Formula, Symmetry, System, Theory, Remark, Result
amorphous Al55Si26P19 oxide, -, -, r2SCAN+rVV10, a learned potential made the glass, average Z*(Al) 2.77 e; average Z*(O) -1.66 e; average Z*(P) 3.54 e; average Z*(Si) 3.20 e
Rh2Sc3, P4/mmm, -, r²SCAN, -, E_f -0.8 eV per atom
RbNaCd2Bi2, P4mm, -, r²SCAN, -, cell volume per atom 34 Å³ per atom
Ca7Mn8AsTe8O48, P1, -, r2SCAN+U, -, crystal density 4.81 g/cm3
AlBGaP3, Cm, -, LDA, doubtful: it includes the strain energy of another functional's geometry, E_f -0.3 eV per atom
NdPd3S4, Pm-3n, -, r²SCAN, -, dω/dP of the highest-frequency phonon 5.1 cm-1/GPa; −∂ln ν/∂ln V for the topmost phonon mode 1.64; lowest mode gamma of vibrations at 50 cm-1 or higher -1.1; elastic bulk modulus 112 GPa
CaO6SnTe, P-31c, p-type carriers, r2SCAN + spin-orbit coupling, "The holes are so heavy that they may hop rather than move in bands, which the calculation assumes", "S (900 K, doping 1e+18 cm⁻³) 876 uV/K; S (900 K, doping 1e+19 cm⁻³) 678 uV/K; S (900 K, doping 1e+20 cm⁻³) 480 uV/K; S (900 K, doping 1e+21 cm⁻³) 283 uV/K"
IrP3(100) (Im-3) covered by BaZrN2(001) (P4/nmm), -, -, r2SCAN+rVV10 with HSE06 band edges, -, ΔE_v (BaZrN2 relative to IrP3) -0.81 eV; ΔE_c (BaZrN2 relative to IrP3) 0.48 eV
PtTaNbTe6, Cm, -, HSE06, -, calculated bandgap energy 0.0 eV
AgOSeY, R-3m, -, HSE06, -, calculated bandgap energy 1.6 eV
Co3Pt, C2/m, -, r²SCAN, -, E_f 0.0 eV per atom
Co6GeMn5, Immm, -, r²SCAN, -, logarithmic derivative of the magnetic moment with respect to volume 0.25; bulk modulus −V(∂P/∂V) 206 GPa
TlDy2CuS4, Cmcm, -, r2SCAN shifted to the HSE06 gap, -, refractive index n_a at 589 nm 2.76; index of refraction for b-polarized light (589 nm) 2.73; refractive index n_c at 589 nm 2.79
AuHf2Pt9, P4/mmm, -, r²SCAN, -, electric field gradient (EFG) V_zz at hafnium nuclei -1.62 ×10²¹ V/m²; EFG asymmetry parameter η at the Hf site 0.00; absolute value of eQV_zz/h at the hafnium nucleus 132 MHz; highest-frequency Hf NQR line 28.3 MHz
Cr2Cu2MnSr3W, P-3m1, spin-paired calculation, r²SCAN, -, E_f 0.2 eV per atom
AgBiF4, P4/mmm, "Ag on Bi's site, in the growth that favours it most", r2SCAN with HSE06 band edges, further charges may be stable, energy of formation for net charge -1 with the electron chemical potential at the VBM 0.66 eV; energy of formation for net charge -2 with the electron chemical potential at the VBM 2.63 eV
GaGeSr, P-6m2, -, r²SCAN, -, occupation n_4p per Ge atom 3.3; E_F-referenced center of mass of the occupied Ge 4p partial DOS -3.22 eV
Cu5Ga3, Cmmm, -, r²SCAN, -, Im ε_inter at ħω = 0.5 eV 52; Im ε_inter at ħω = 0.75 eV 33; Im ε_inter at ħω = 1 eV 27; Im ε_inter at ħω = 1.25 eV 30; Im ε_inter at ħω = 1.5 eV 26; Im ε_inter at ħω = 2 eV 16
orthorhombic copper metagermanate, -, -, r2SCAN+U, -, distance between the nearest germanium and oxygen atoms 1.74 Å; distance between the nearest copper and oxygen atoms 1.94 Å
Mo4Si3V, I4/mcm, -, r²SCAN, -, crystal density 7.76 g/cm3; decomposition energy ΔE_d (compound minus competing phases) -25 meV per atom; cohesive energy 5.63 eV per atom; D(E_F) 0.54 per eV per atom
Cl7Na3Ti, Cm, -, r2SCAN+rVV10, -, E_f -2.0 eV per atom
Cl4Na2O2Ru, I4/mmm, -, r²SCAN, -, average electronic part of the relative permittivity 3.544; long-wavelength index of refraction (isotropic average) 1.883
Fe3Pd3Rh2, Pmmm, -, r²SCAN, -, cell volume per atom 14 Å³ per atom
Bi2Se6Sr3, R-3m, -, r2SCAN+rVV10, -, isochoric specific heat capacity (298 K) 0.231 kJ/(kg K)
BaCuGaNi, R3m, -, r²SCAN, -, stiffness matrix element C11 135 GPa; stiffness matrix element C12 52.9 GPa; stiffness matrix element C13 25.7 GPa; stiffness matrix element C33 95.2 GPa; stiffness matrix element C44 8.5 GPa; stiffness matrix element C14 -1.9 GPa
Br4LiNa3, Pm-3m, -, r²SCAN, -, G_VRH 14.71 GPa; VRH-averaged elastic modulus E 36.59 GPa; highest Γ-point phonon frequency of the simulation cell 170.6 1/cm; ν_VRH 0.243; longitudinal acoustic velocity (polycrystalline average) 3.646 km/s; transverse sound velocity v_t of the polycrystalline aggregate 2.123 km/s
Ba4Rh3ZrO12, R-3m, -, r²SCAN, -, logarithmic derivative of the magnetic moment with respect to volume 4.19; bulk modulus −V(∂P/∂V) 129 GPa
AsCNb2 MAX phase, -, -, revPBE, "the same as without the splitting, since it is a metal in revPBE", top Γ-point phonon frequency ν_max with the long-range dipole-dipole (LO-TO) correction 592 1/cm
Mg2Pd5Ag, I4/mmm, -, r²SCAN, -, average Mg Bader charge 1.62 e; average Pd Bader charge -0.60 e; average Ag Bader charge -0.24 e
AuPt, R-3m, -, SG4, -, DOS near E_F (about ±0.2 eV) 0.612 states/eV per atom; average electron speed at the Fermi level 6.271 10⁵ m/s
AtLa2NO, C2/m, -, HSE06, -, calculated bandgap energy 3.0 eV
BeSe2Zn, Cm, at 600 kelvin, r²SCAN, -, κ_L 7.3 W/m·K; lattice thermal conductivity κ_pure of isotopically pure material 7.5 W/m·K; lattice thermal conductivity of a polycrystal with 100 nm grains 4.3 W/m·K; phonon thermal diffusivity 3.6 mm²/s; volumetric heat capacity at constant volume 2.02 MJ/(m³ K); C_v-weighted anharmonic phonon linewidth as % of frequency 1.7